First-principles data

Calculations on ZnY$_{2}$ (I4/mcm) with r2SCAN+rVV10+SOC yield a mean atomic volume of 27 Å³/atom.

Calculations on Y4PdPSe2 (P2/m) with r2SCAN meta-GGA yield a mean atomic volume of 24 Å³/atom.

With r2SCAN meta-GGA, we obtain for CaMg2MnSe4 (I4/mmm) (at 300 K) an intragrain lattice thermal conductivity along a for a grain size of 100 nm of 1.9 W m⁻¹ K⁻¹, an intragranular κ$_{lat}$ along the b axis (grain size 100 nm) of 1.9 W m⁻¹ K⁻¹ and a κ$_{L}$ along c in a single 100 nm grain of 1.7 W m⁻¹ K⁻¹.

Calculations on Ni2PtAl (P4/mmm) with r2SCAN meta-GGA yield an optical dielectric constant (real part, 633 nm) of -8.4 and an ε$_{2}$ at 633 nm of 31.

With r2SCAN meta-GGA, we obtain for Sc4GeC2As (P-6m2) a carbon 2p band centre (filled states only, Fermi level at zero) of -1.85 eV, a number of electrons in occupied 4s states per As atom of 1.7, an arsenic 4s band centre (filled states only, Fermi level at zero) of -10.77 eV, a number of electrons in occupied 4p states per As atom of 3.8 and an arsenic 4p band centre (filled states only, Fermi level at zero) of -2.77 eV.

With r2SCAN + SOC, we obtain for MgCdTe2 (R3m) a n$_{i}$(900 K) of 8.4e+14 per cm³.

Calculations on Bi$_{2}$Te$_{2}$Se (P2$_{1}$/m) with r2SCAN + SOC (remark: The undoped crystal's own electrons and holes change the coefficient by 10 μV/K or more up to 10¹⁹ per cm³ at 300 K, up to 10²⁰ at 600 K and up to 10²¹ at 900 K, and the second set's often at heavier doping and lower temperature too. Those values, of which some even have their sign reversed, hang on the gap, and on giving electrons and holes the same relaxation time. r2SCAN usually makes a gap too narrow. HSE06 gives these bands a gap of 0.17 eV) yield a ratio of electrical conductivity to relaxation time along the highest-conductivity axis at room temperature without doping of 1.1 ×10¹⁸ per Ω m s, a ratio of electrical conductivity to relaxation time along the highest-conductivity axis at 600 K without doping of 8.4 ×10¹⁸ per Ω m s, a ratio of electrical conductivity to relaxation time along the highest-conductivity axis at 900 K without doping of 23 ×10¹⁸ per Ω m s, a second-largest principal value of intrinsic σ/τ at room temperature of 0.46 ×10¹⁸ per Ω m s, a second-largest principal value of intrinsic σ/τ at 600 K of 2.5 ×10¹⁸ per Ω m s and a second-largest principal value of intrinsic σ/τ at 900 K of 5.3 ×10¹⁸ per Ω m s.

With PET-OMAD-S (machine-learned potential), we obtain for In4Al3As4Bi3 (R3m) a bulk modulus K of 47 GPa.

Calculations on HfThN$_{2}$Se (P2$_{1}$/m) with r2SCAN meta-GGA yield an E_above_hull of 44 meV/atom, a cohesive energy of the solid of 6.89 eV atom⁻¹, a density ρ of 8.43 g cm⁻³ and a formation energy with SOC of -2.003 eV atom⁻¹.

Calculations on Ga$_{2}$CuAsSe$_{2}$ (Cmc2$_{1}$) with r2SCAN meta-GGA yield a centre of the most intense infrared absorption band of 197 cm-1, an infrared intensity I$_{IR}$ of the strongest IR-active phonon of 386 km/mol, a total integrated IR intensity of 1127 km/mol and a frequency of the highest polar LO mode of 291 cm-1.

Calculations on free holes in Al$_{3}$NaCs$_{2}$F$_{12}$ (R-3m) with HSE06 + SOC (remark: The holes are so heavy that they may hop rather than move in bands, which the calculation assumes) yield a thermoelectric power at 600 K and a carrier density of 1e+18 cm⁻³ of 880 uV/K, a thermoelectric power at 600 K and a carrier density of 1e+19 cm⁻³ of 682 uV/K, a thermoelectric power at 600 K and a carrier density of 1e+20 cm⁻³ of 484 uV/K and a thermoelectric power at 600 K and a carrier density of 1e+21 cm⁻³ of 285 uV/K.

With r2SCAN meta-GGA, we obtain for Ca5Cu2In (I4/mcm) a volume-normalised absorption cross-section of a small spherical particle in water over 400–700 nm of 43 μm²/μm³ and a volume-normalised absorption cross-section of a small spherical particle in water over 700–1350 nm of 5.6 μm²/μm³.

Calculations on TmNiSb (F-43m) (at 300 K) with r2SCAN meta-GGA yield a median mean free path of heat-carrying phonons of 39 nm, a median group velocity v$_{g}$ of the heat carriers of 2.3 km/s and a median phonon scattering time for heat-carrying modes of 18 ps.

Calculations on Ga$_{2}$NAs (R3m) (+1.6% (0001) biaxial strain) with DFT (PBEsol) yield a DOS near E$_{F}$ (about ±0.2 eV) of 0.129 states/eV per atom, an energy relative to the unstrained structure of 4.945 meV/atom and a mean in-plane stress (negative in compression) of 2.855 GPa.

With PBEsol+SOC, we obtain for CoPd3 (P4/mmm) (-2% biaxial strain in the (001) plane) a magnetization M of 0.7 Bohr magnetons per atom. In experiments on unstrained CoPd3 (phase not stated), the saturation moment per atom is 0.84 μB.

Calculations on SrCoOSe (P63mc) with r2SCAN meta-GGA yield a magnetization M of 0.0 Bohr magnetons per atom.

With r2SCAN+U, we obtain for UNa$_{3}$F$_{8}$ (I4/mmm) a volume magnetization μ$_{0M}$ of 0.074 T.

Calculations on AlNi$_{14}$P (P4/mmm) with r2SCAN + SOC yield a spin contribution to the magnetization of 0.53 T.

With r2SCAN meta-GGA, we obtain for Y6AsS5 (C2/m) a L* (CIELAB colour) of 80, a CIELAB a* (+ red, − green) of 7, a b* value of 77 and a C* of 78.

With r2SCAN meta-GGA, we obtain for MnBaP$_{2}$S$_{8}$ (P-3) (absolute temperature 600 K) a median mean free path of heat-carrying phonons of 4.6 nm, a median group velocity v$_{g}$ of the heat carriers of 2.2 km/s and a median phonon scattering time for heat-carrying modes of 2.0 ps.

Calculations on the cubic BN (110)/cubic C (111) interface, lattice match 3 with r2SCAN+rVV10 yield a smallest cross-interface atomic separation of 1.44 Å.

With r2SCAN meta-GGA, we obtain for AgZrSc (Cmcm) (remark: metallic, and in good metals electrons carry most of the heat) a bulk-to-shear modulus ratio of 3.05, a longitudinal wave velocity of 4.40 km/s, a transverse wave speed c$_{T}$ of 2.10 km/s, an average elastic wave velocity v$_{m}$ of 2.36 km/s, a Debye temperature of 255 K and a κ$_{min}$ of 0.63 W m⁻¹ K⁻¹.

With vdW-DF3-opt2, we obtain for BaNiF$_{6}$ (barium hexafluoronickelate(IV)) (R-3m) (uniaxial [1-100] strain of +2%) a mean atomic volume of 14 Å³/atom.

Calculations on C14H14CuN4O6 (P-1) with r2SCAN+rVV10 yield a bulk-to-shear modulus ratio of 2.31, a longitudinal wave velocity of 3.87 km/s, a transverse wave speed c$_{T}$ of 2.03 km/s, an average elastic wave velocity v$_{m}$ of 2.27 km/s, a Debye temperature of 316 K and a κ$_{min}$ of 0.97 W m⁻¹ K⁻¹.

Calculations on Sc$_{2}$Te$_{3}$ (scandium(III) telluride) (Fddd) with HSE06 + SOC yield a S$_{undoped}$(300 K) of 47 uV/K, a S$_{undoped}$(600 K) of 12 uV/K and a S$_{undoped}$(900 K) of 2 uV/K.

With HISS, we obtain for CuRuNb$_{2}$ (P4/mmm) a DOS near E$_{F}$ (about ±0.2 eV) of 0.622 states/eV per atom, a mean magnitude of the group velocity on the Fermi surface of 5.725 10⁵ m/s, a polycrystalline shear modulus in the Voigt-Reuss-Hill approximation of 59.52 GPa, an E$_{VRH}$ of 163.9 GPa, an elastic stiffness constant C$_{11}$ of 250.7 GPa and an elastic stiffness constant C$_{12}$ of 195.7 GPa.

With r2SCAN meta-GGA, we obtain for Ga$_{2}$Pt$_{2}$O$_{7}$ (C2/m) a shear elastic modulus of 59 GPa and a Young's modulus of 152 GPa.

Calculations on KCe2S6 (Immm) with r2SCAN+rVV10 yield a number of electrons in occupied 3p states per K atom of 6.0, a potassium 3p band centre (filled states only, Fermi level at zero) of -14.16 eV, a number of electrons in occupied 5d states per Ce atom of 2.0, a number of electrons in occupied 4f states per Ce atom of 1.1, a cerium 4f band centre (filled states only, Fermi level at zero) of -1.02 eV and a number of electrons in occupied 3p states per S atom of 4.4.

With r2SCAN meta-GGA, we obtain for Hf$_{3}$Sc (Pmmn) a mean Bader basin volume V$_{Bader}$ of Sc of 12.7 Å^3 and a mean Bader basin volume V$_{Bader}$ of Hf of 26.0 Å^3.

With r2SCAN meta-GGA, we obtain for CuBSe$_{2}$ (Pna2$_{1}$) (remark: signs depend on the cell's orientation) a piezoelectric tensor component e$_{15}$ of -0.04 C m⁻², a piezoelectric tensor component e$_{24}$ of -0.08 C m⁻², a piezoelectric tensor component e$_{31}$ of -0.02 C m⁻², a piezoelectric tensor component e$_{32}$ of -0.05 C m⁻² and a piezoelectric tensor component e$_{33}$ of 0.20 C m⁻².

With r2SCAN meta-GGA, we obtain for Ti$_{2}$CN$_{4}$ (P-3m1) an elastic stiffness constant C$_{13}$ of 133.8 GPa, an elastic stiffness constant C$_{33}$ of 390.0 GPa, an elastic stiffness constant C$_{44}$ of 12.07 GPa, a Voigt-Reuss-Hill Poisson ratio ν$_{VRH}$ of 0.427, a longitudinal sound velocity v$_{l}$ (polycrystalline) of 7.811 km/s and a v$_{t}$ (polycrystal) of 2.784 km/s.

Calculations on Pd$_{2}$RhCa$_{5}$ (Pbam) with r2SCAN meta-GGA yield a spectral reflectance R(λ) at 450 nm of 48 %, a spectral reflectance R(λ) at 550 nm of 51 %, a spectral reflectance R(λ) at 633 nm of 53 % and a spectral reflectance R(λ) at 650 nm of 54 %.